Computed values

trigonal InGa2Al3N6 (P31m, trigonal) by r²SCAN+D3(BJ) -> volume of the conventional unit cell (12 atoms) 136.9 Å³
rhombohedral Au2Cu3 (R-3m, rhombohedral) by DFT-r2SCAN -> volume of the conventional unit cell (hexagonal axes) 214.6 Å³, number of atoms in the cell 15
monoclinic CrSO4·3H2O (Cc, monoclinic) by r²SCAN+U -> volume of the conventional unit cell (Z = 4) 556.8 Å³, volume per atom 9.280 Å³
monoclinic IrCuAl (C2/m, monoclinic) by DFT-PBE -> volume of the conventional unit cell 162.8 Å³, number of atoms in the cell 12
monoclinic TiSn9O20 (C2/m, monoclinic) by DFT-r2SCAN -> volume of the conventional unit cell 716.4 Å³, number of formula units Z 2
Cu2SnS3 (Imm2) by DFT-PBEsol -> volume of the conventional unit cell 234.3 Å³, number of atoms in the cell 12, volume per atom 19.53 Å³
low-temperature La2WO6 by DFT-r2SCAN -> volume of the conventional unit cell 1000 Å³, number of formula units Z 8, volume per atom 13.89 Å³
PrCo2Ge2 (I4/mmm) by DFT-r2SCAN -> volume of the conventional unit cell 169.0 Å³, number of atoms in the cell 10